InSi3C3N [Pm] by DFT (PBEsol) -> longitudinal wave velocity of the polycrystalline aggregate 9.146 km/s, shear sound speed (polycrystalline) 5.471 km/s, θD from elastic constants 802.9 K
ZrRh4Ga3 [R-3m], -1% biaxial strain in the (0001) plane by DFT (PBEsol) -> computed electronic band gap 0.0 eV